Compound  Symmetry  System  Functional  Result
hexagonal BaCaAs<sub>2</sub> (barium calcium arsenide)  P-6m2  (10-11)-oriented surface, top layer a half-occupied layer of As, then Ca  r²SCAN+rVV10  WF 3.7 eV
orthorhombic copper silver sulfide  Pnma  -  r2SCAN meta-GGA  stiffness matrix element C<sub>44</sub> 20.7 GPa; stiffness matrix element C<sub>55</sub> 9.8 GPa; stiffness matrix element C<sub>66</sub> 11.1 GPa